At the DFT (r2SCAN) level, ZnTiN2 (space group P63/mmc) shows a total magnetic moment per atom of 0.0 μB/atom.
At the r2SCAN+rVV10 with HSE06 band edges level, Pnma PdSi(011) on R-3m Ge4As2Te7(0001) (remark: this method failed a lab check: a barrier's change between two metals on one substrate) shows a p-type Schottky barrier of 0.103 eV.
According to r2SCAN+rVV10, an AgInS2 (101)/CuInSe2 (101) stack has a work of separation (WoS) of 1.23 J m-2, a closest approach of atoms across the junction of 2.28 Å and an interface dipole barrier of 0.24 eV.
At the DFT (PBEsol) level, Pt3Cu2 (space group R-3m) (at 10 GPa) shows a volume per atom of 13 Å³ per atom.
At the BEEF-vdW level, RhCo3Ag3Au (space group P-4m2) (keeping the RhCo3Ag3Cu lattice) shows an optical reflectivity at a wavelength of 589 nm of 67.22 %, a refractive index at a wavelength of 589 nm of 2.296, an extinction coefficient k at 589 nm of 4.141, a refractive index at a wavelength of 193 nm of 1.101 and an extinction coefficient k at 193 nm of 1.528.
At the r2SCAN+rVV10 level, Y4BiPTe2 (space group P2/m) shows a G of 42.2 GPa, a Young's modulus (Y) of 105 GPa, a lateral contraction ratio ν of 0.25, a crystallographic density Dx of 6.31 g cm⁻³, an inverse volume compressibility of 69.3 GPa and a universal anisotropy index (5G_V/GR + KV/KR − 6) of 1.0.
According to r2SCAN+rVV10, LaAs2 (space group P21/c) (at 600 K) has a phonon thermal conductivity along the a axis of 2.5 W m⁻¹ K⁻¹, a κL along b of 2.0 W m⁻¹ K⁻¹ and a LTC along the c-axis of 2.3 W m⁻¹ K⁻¹.
According to r2SCAN+U, SrNiF5 (space group P212121) has an energy above the hull (EAH) of 0.0 meV per atom and a crystallographic density Dx of 4.59 g cm⁻³.
According to DFT (r2SCAN), Zr6GaAl (space group P-6m2) has a compression modulus of 102 GPa.
According to r2SCAN+rVV10, Sr3Rh (space group Cmcm) has a per-atom electron population of the occupied Rh(4d) states of 9.1 and a rhodium 4d band centre (filled states only, Fermi level at zero) of -1.57 eV.
According to hybrid DFT (HSE06), LuPd4 (space group I4/m) (remark: doubtful: it includes the strain energy of another functional's geometry) has an E_form of -0.8 eV per atom.
At the PBEsol+DMFT at 600 K with a fixed double counting, paramagnetic level, Ca2Fe2As3P (space group Pm) (double counting: fixed, bands: pbesol, kelvin: 600) shows a paramagnetic DMFT band gap of 0.0 eV, a DMFT mass renormalization of 1.97, a Sommerfeld constant per formula unit calculated within DMFT of 22.0 mJ/(mol K²), a largest screened local moment along one axis from paramagnetic DMFT of 0.87 μ_B and a largest instantaneous local magnetic moment along one axis from DMFT of 2.02 μ_B.